CaNiSi in C2/m
functional: r2SCAN meta-GGA
enthalpy of formation: -0.54 eV/atom

Ag2ZnGeTe4 in I-42m, No. 121
functional: HISS
atomic volume: 30.4 Å^3/atom

Pd(NO3)2 in P21/c, No. 14, at 300 K
functional: r2SCAN+rVV10
ρc_v: 2.14 MJ/(m³ K)

LiMgRhF6 in P42nm, No. 102
functional: r2SCAN shifted to the HSE06 gap
long-wavelength refractive index: 1.57
optical permittivity ε_opt: 2.47
refractive index n (λ = 589 nm): 1.59
optical anisotropy Δn in the long-wavelength limit: 0.049
birefringence (λ = 589 nm): 0.053
Abbe's number: 55

KAu2Cd3 in P6/mmm, No. 191
functional: r2SCAN meta-GGA
K0: 47 GPa

anapaite (Ca2Fe(PO4)2·4H2O)
functional: r2SCAN+U
main component Vzz of the EFG tensor at Ca: -2.34 ×10²¹ V/m²
asymmetry parameter η of the Ca EFG tensor: 0.94
magnitude of the Ca quadrupole coupling constant: 2.31 MHz
maximum calcium nuclear quadrupole resonance (NQR) frequency: 0.448 MHz
main component Vzz of the EFG tensor at Fe: 14.5 ×10²¹ V/m²
asymmetry parameter η of the Fe EFG tensor: 0.09

MgPdAgGe in F-43m, No. 216
functional: r2SCAN meta-GGA
calculated bandgap: 0.00 eV

hexagonal CrSi2
functional: DFT-LDA
calculated bandgap: 0.32 eV
lab value: band gap 0.35 eV (C40 hexagonal, indirect)

Cu3MoO6 in P-1, No. 2
functional: r2SCAN meta-GGA
crystal density: 5.23 g/cc
cohesive energy per atom: 4.67 eV/atom

KNaWS4 in P21/m, No. 11
functional: r2SCAN+rVV10
hole effective mass along the b axis: 0.61 mₑ
hole mass 16° off the bc-plane normal: 4.6 mₑ
hole effective mass at 16° from the c axis: 11 mₑ

Cs2TiS3 in Cmcm
functional: r2SCAN+rVV10
electron effective mass m*: 1.10 mₑ

Li4OBr2 in I4/mmm, +0.75% uniaxial strain along [110]
functional: r2SCAN meta-GGA
lowest ω_opt(Γ) (< 0 if imaginary): 86.92 cm-1

TbAlTeO6 in P312, No. 149
functional: HSE06 hybrid DFT
remark: 4f levels left out
calculated bandgap: 5.47 eV

Sc2S2ICl in Pmm2, No. 25
functional: r2SCAN+rVV10
average net Bader charge per Sc atom: 1.89 e
average net Bader charge per S atom: -1.25 e
average net Bader charge per I atom: -0.57 e
average net Bader charge per Cl atom: -0.71 e

SrGa2P2 in R-3m, No. 166, at 300 K
functional: r2SCAN meta-GGA
cutoff frequency for 50% of the phonon heat transport in 100 nm grains: 89 cm-1
cutoff frequency for 90% of the phonon heat transport in 100 nm grains: 148 cm-1

CrTaS4 in P2/m, No. 10
functional: r2SCAN+rVV10
K/G: 1.68
compressional wave velocity: 3.66 km/s
S-wave velocity VS: 2.11 km/s
mean acoustic wave velocity: 2.34 km/s
TD: 258 K
glass limit of κ_lat: 0.60 W/(m K)

ZrNi2ZnAl4 in I4/mmm
functional: r2SCAN meta-GGA
reflectance at 450 nm: 46 %
reflectance at 550 nm: 45 %
reflectance at 633 nm: 44 %
reflectance at 650 nm: 44 %

Ac2GeI2 in P-3m1, No. 164
functional: r2SCAN+rVV10 shifted to the HSE06 gap
calculated absorption edge offset above Eg: 0.03 eV
direct absorption onset at α = 10 μm⁻¹: 0.94 eV
direct-transition absorption coefficient α(589 nm): 20 per μm
ideal solar cell efficiency for a 0.5 μm thick absorber with direct absorption only: 25.7 %

AgBO2 in I-42d, No. 122
functional: r2SCAN meta-GGA
maximum polar LO phonon wavenumber: 999 cm-1

FePd6 in C2/m
functional: r2SCAN meta-GGA
K0: 185 GPa

amorphous As45Ge20Se35
functional: r2SCAN+rVV10
remark: a learned potential made the glass; this method failed its lab check; its conductivities tend to be low
kAF (T = 600 K): 0.173 W/(m K)

Cd4S2SeTe in I-42m
functional: MACE-MPA-0 (machine-learned potential)
lowest ω_opt(Γ) (< 0 if imaginary): 41.71 cm-1

Ba5La3Ga4O16 in P1, No. 1
functional: r2SCAN meta-GGA
number of 4s electrons per gallium atom in filled states: 0.5
band center ε_4s − EF of occupied Ga states: -4.58 eV
number of 4p electrons per gallium atom in filled states: 0.8
band center ε_4p − EF of occupied Ga states: -2.49 eV
number of 2p electrons per oxygen atom in filled states: 5.0
band center ε_2p − EF of occupied O states: -1.29 eV

SnSi3O8 in Immm, No. 71, on the lattice of SnGe3O8
functional: DFT-LDA
calculated bandgap: 2.05 eV